Simulation summary

GaH4Br [P1] was studied in r2SCAN+rVV10, where its Ga 4s orbital occupancy per atom equals 1.9, its DOS-weighted average of E − E_VBM over occupied Ga 4s states equals -2.94 eV, its Ga 4p orbital occupancy per atom equals 0.9, its H 1s orbital occupancy per atom equals 1.0, its DOS-weighted average of E − E_VBM over occupied H 1s states equals -4.98 eV and its Br 4p orbital occupancy per atom equals 5.3.

Interstitial oxygen (O_i) in sodium orthoplumbate [P-1] (growth conditions giving the lowest defect formation energy) was studied in r2SCAN with HSE06 band edges, where its formation energy (E_F = E_g/2) equals 1.89 eV.

Within r2SCAN+U, manganese(II) tantalate [P42/mnm] (evaluated at temperature T = 600 K) is found to have a heat-carrier mean free path (median) of 7.7 nm, a median phonon group velocity (heat-carrying modes) of 2.8 km/s and a median relaxation time τ of the heat carriers of 2.6 ps.

Th2Ga4Al3 [Cmce] was studied in r²SCAN, where its net spin moment equals 0.00 μB/atom.

Within r2SCAN shifted to the HSE06 gap, paraelectric potassium arsenate monobasic is found to have an absorption threshold for vertical transitions at α = 1 μm⁻¹ of 6.65 eV, a calculated energy difference ΔE (absorption onset minus band gap) of 0.29 eV, an absorption threshold for vertical transitions at α = 10 μm⁻¹ of 7.21 eV, a direct contribution to the absorption coefficient at 589 nm of 0.00 per μm and a η_max of an ideal 0.5 μm thick solar cell (direct transitions only) of 0.0 %.

Within r²SCAN, Fe2Rh5Pd [I4/mmm] (remark: metallic, and in good metals electrons carry most of the heat) is found to have a B/G of 2.02, a longitudinal sound velocity of 5.93 km/s, a shear wave velocity of 3.24 km/s, a Debye velocity of 3.61 km/s, a T_Debye of 450 K and a glass limit of κ_lat of 1.2 W m⁻¹ K⁻¹.

Within r2SCAN+rVV10, MgZrSe3 [P21/m] is found to have a volumetric mass density of 4.89 g/cm3, a decomposition energy (negative if stable) of 14 meV atom⁻¹ and an E_coh per atom of 4.70 eV atom⁻¹.

Within r2SCAN+rVV10, La2OTe2 [Ibam] (evaluated at temperature T = 600 K) is found to have a lattice thermal conductivity (κ_l) along [100] of 0.98 W m⁻¹ K⁻¹, a κ_L,b of 0.93 W m⁻¹ K⁻¹ and a c-axis phonon thermal conductivity k_ph of 1.8 W m⁻¹ K⁻¹.

Within r²SCAN, V4Cr3Pt [P4/mmm] is found to have an average QTAIM atomic volume of V of 10.9 Å³, an average QTAIM atomic volume of Cr of 13.4 Å³ and an average QTAIM atomic volume of Pt of 21.9 Å³.

Within r²SCAN, the (01-12) surface of Ni15ZnSi24 [P3m1] (no spin) is found to have a surface energy of 1.69 J/m².

TbOsB4 [Pbam] was studied in r²SCAN, where its ε″ (interband, 0.5 eV) equals 34, its ε″ (interband, 0.75 eV) equals 22, its ε″ (interband, 1 eV) equals 18, its ε″ (interband, 1.25 eV) equals 17, its ε″ (interband, 1.5 eV) equals 14 and its ε″ (interband, 2 eV) equals 12.

Within PBEsol, Sn substituting for Ti in L12 TiPt3 [Pm-3m] (12.5% Sn) is found to have a density of states N(E) averaged over approximately E_F ± 0.4 eV of 0.662 states/eV per atom.